{"formula": "Ga2CuPd2La", "sg": "Cmmm, no. 65", "xc": "r2SCAN", "nearest neighbours (Cu–Ga) [Å]": 2.48, "nearest neighbours (Pd–Ga) [Å]": 2.60, "nearest neighbours (La–Ga) [Å]": 3.21}
{"formula": "Ru2Rh4Pt3", "sg": "C2/m", "xc": "r2SCAN", "nearest neighbours (Ru–Ru) [Å]": 2.60, "nearest neighbours (Ru–Rh) [Å]": 2.64, "nearest neighbours (Ru–Pt) [Å]": 2.65, "nearest neighbours (Rh–Pt) [Å]": 2.68}
{"formula": "AuFrCl3", "sg": "I4/mmm, no. 139", "xc": "r²SCAN+rVV10", "nearest neighbours (Au–Cl) [Å]": 2.31, "nearest neighbours (Fr–Cl) [Å]": 3.72}
{"formula": "Tb2S3", "sg": "Pnma, no. 62", "xc": "r2SCAN", "nearest neighbours (Tb–S) [Å]": 2.73}
{"formula": "Pd2Ni2Ti2HfAs4", "sg": "Pm, no. 6", "xc": "r2SCAN", "nearest neighbours (Ni–As) [Å]": 2.33, "nearest neighbours (Pd–As) [Å]": 2.48, "nearest neighbours (Ti–As) [Å]": 2.48, "nearest neighbours (Hf–As) [Å]": 2.66}
{"formula": "Rb2Tl2CdF6", "sg": "C2/m", "xc": "r2SCAN", "nearest neighbours (Cd–F) [Å]": 2.23, "nearest neighbours (Tl–F) [Å]": 2.59, "nearest neighbours (Rb–F) [Å]": 2.76}
{"formula": "NbSrO3", "sg": "P4/mbm, no. 127", "xc": "r2SCAN", "nearest neighbours (Nb–O) [Å]": 2.02, "nearest neighbours (Sr–O) [Å]": 2.69}
{"formula": "Pd2HgRbF8", "sg": "P-1, no. 2", "xc": "r2SCAN", "nearest neighbours (Pd–F) [Å]": 1.92, "nearest neighbours (Hg–F) [Å]": 2.25, "nearest neighbours (Rb–F) [Å]": 2.74}